We ran r2SCAN+rVV10 on R-3m CuGaO2(01-12) on Pm-3m BaSnO3(100) and found that its work of separation W_sep is 1.77 J/m^2, its shortest interatomic distance across the interface is 2.02 Å and its interfacial dipole is 1.07 eV.

When TiAl(101) on HfSi(111) (FeB structure) is calculated with r2SCAN+rVV10 (remark: this method failed its lab check), the work of separation W_sep is 3.04 J/m^2, the work of adhesion Wad (at most 2γ_metal) is 3.04 J/m^2 and the Young–Dupré contact angle is 61 degrees.

When hexagonal NaO(0001) grown on hexagonal MoTe2(0001) is calculated with r2SCAN+rVV10, the work of separation W_sep is 0.229 J/m^2, the shortest interatomic distance across the interface is 3.16 Å and the interfacial dipole is -0.533 eV.

When cubic ScS(100) grown on cubic NiSi2(110) is calculated with r2SCAN+rVV10, the work of separation W_sep is 1.63 J/m^2, the shortest interatomic distance across the interface is 2.75 Å and the work function of ScS minus that of NiSi2 is -1.93 eV.

We ran r2SCAN+rVV10 on I4/mmm Cs2HgO2(001) on R-3m NaRhO2(10-14) and found that its work of separation W_sep is 0.452 J/m^2, its shortest interatomic distance across the interface is 2.30 Å and its interfacial dipole is -2.73 eV.

We ran r2SCAN+rVV10 on P21/c La2SiO5(100) on P4/nmm Ba2OTe(001) and found that its work of separation W_sep is 0.886 J/m^2, its shortest interatomic distance across the interface is 2.89 Å and its interfacial dipole is -0.823 eV.

We ran r2SCAN+rVV10 on cubic PbS(100) grown on cubic InAs(100) and found that its work of separation W_sep is 0.705 J/m^2, its shortest interatomic distance across the interface is 2.75 Å and its interfacial dipole is -0.486 eV.

We ran r2SCAN+rVV10 on cubic K2O(110) grown on cubic Dy2O3(110) and found that its work of separation W_sep is 1.21 J/m^2, its shortest interatomic distance across the interface is 2.13 Å and its interfacial dipole is -1.36 eV.